We ran r2SCAN+rVV10 on triclinic C<sub>8</sub>H<sub>4</sub>O<sub>8</sub>Pb<sub>2</sub> (P-1, no. 2) and found that its conventional cell volume is 473.9 Å³, its number of formula units Z is 2 and its volume per atom is 10.77 Å³.
We ran MACE-MPA-0 (machine-learned potential) on triclinic CuFePt<sub>2</sub>F<sub>12</sub> (P-1, no. 2) and found that its cell volume V (Z = 1) is 220.9 Å³ and its volume per atom is 13.80 Å³.